At the PET-MAD-S 1.6 (machine-learned potential) level, strontium tungstate (Cmc21) shows a unit cell volume (24 atoms) of 322.1 Å³. At the rev-vdW-DF2 level, CdSnN2 (R3m) shows a unit cell volume (hexagonal axes) of 198.2 Å³, a number of atoms in the cell of 12 and a volume per atom of 16.52 Å³. At the r²SCAN+U level, Sr7CrTa4V4O24 (P-42m) shows a unit cell volume of 491.2 Å³, a number of formula units Z of 1 and a volume per atom of 12.28 Å³. At the r²SCAN+rVV10 level, AgCd2AlS4 (Cmmm) shows a unit cell volume (Z = 2) of 299.4 Å³. At the r2SCAN level, LiMgGa (P-3m1) shows a unit cell volume of 210.6 Å³ and a number of atoms in the cell of 12. At the HSE06 level, TiCrNiAl (F-43m) shows a unit cell volume (16 atoms) of 224.4 Å³. According to PBE, ordered InP0.5As0.25Sb0.25 (Cm) has a unit cell volume (16 atoms) of 471.6 Å³. At the PBE level, HfCrCN (R3m) shows a unit cell volume (hexagonal axes) of 128.1 Å³ and a number of atoms in the cell of 12. According to SevenNet-l3i5 (machine-learned potential), PbGeSi (P-3m1) has a unit cell volume of 161.1 Å³ and a number of atoms in the cell of 6. At the PET-OMat-S (machine-learned potential) level, Mo3Co3SnGeSi2 (Pm) shows a unit cell volume (Z = 1) of 147.7 Å³ and a volume per atom of 14.77 Å³. At the PET-OMat-S (machine-learned potential) level, half-Heusler hafnium nickel tin (F-43m) shows a unit cell volume (12 atoms) of 227.3 Å³. At the GFN1-xTB (tight binding) level, WNb3S7Se (P3m1) shows a unit cell volume (12 atoms) of 199.3 Å³ and a volume per atom of 16.61 Å³. At the r²SCAN+D3(BJ) level, CdPSeTe2 (C2/m) shows a unit cell volume of 579.9 Å³ and a number of atoms in the cell of 20. According to MACE-MPA-0 (machine-learned potential), CaPd2P2 (I4/mmm) has a unit cell volume (Z = 2) of 170.3 Å³ and a volume per atom of 17.03 Å³. At the PBEsol level, rock-salt vanadium carbide (Fm-3m) shows a unit cell volume (Z = 4) of 69.90 Å³. At the HSE06 level, Y4Co2Pd (C2/m) shows a unit cell volume of 302.6 Å³ and a number of formula units Z of 2. According to r²SCAN+rVV10, cubic perovskite cesium copper trichloride has a unit cell volume of 117.0 Å³ and a number of formula units Z of 1. According to r²SCAN+U, NaLaTiO4 (P4/nmm) has a unit cell volume of 185.6 Å³, a number of atoms in the cell of 14 and a volume per atom of 13.26 Å³. According to Stillinger-Weber (force field), Cd3ZnSe3Te (Pm) has a unit cell volume of 223.0 Å³ and a number of formula units Z of 1. According to r²SCAN+U+rVV10, NiZrSnO6 (P312) has a unit cell volume (Z = 1) of 99.00 Å³. At the SevenNet-l3i5 (machine-learned potential) level, CaPd6Bi (Amm2) shows a unit cell volume (Z = 6) of 845.5 Å³. At the r²SCAN+SOC level, TiZn3Ga3 (R-3m) shows a unit cell volume (hexagonal axes) of 345.7 Å³ and a number of formula units Z of 3. According to r²SCAN+rVV10, defect chalcopyrite HgAl2Te4 has a unit cell volume of 449.8 Å³ and a number of formula units Z of 2. At the PET-MAD-S 1.6 (machine-learned potential) level, Ti4C3 (C2/m) shows a unit cell volume of 162.7 Å³ and a number of formula units Z of 2. According to r2SCAN, Zr3Tl2C2 (P-3m1) has a unit cell volume of 125.4 Å³ and a number of formula units Z of 1. According to SevenNet-l3i5 (machine-learned potential), CeIrPt (Imma) has a unit cell volume of 226.1 Å³ and a number of formula units Z of 4. According to EAM (force field), AgPt (P4/mmm) has a unit cell volume of 30.63 Å³ and a number of formula units Z of 1. According to r2SCAN, Pt7Ga (Fm-3m) has a unit cell volume of 484.5 Å³, a number of atoms in the cell of 32 and a volume per atom of 15.14 Å³. According to r²SCAN+rVV10, SnMoS2Se2 (Pm) has a unit cell volume (Z = 1) of 136.8 Å³. According to WC, MgZnSe2 (P4/mmm) has a unit cell volume of 77.63 Å³ and a number of formula units Z of 1. According to r²SCAN+U, BCAO (R-3) has a unit cell volume (hexagonal axes, Z = 3) of 512.1 Å³. At the PET-MAD-S 1.6 (machine-learned potential) level, Ba3Pd2Ga2 (Immm) shows a unit cell volume of 418.4 Å³, a number of atoms in the cell of 14 and a volume per atom of 29.89 Å³.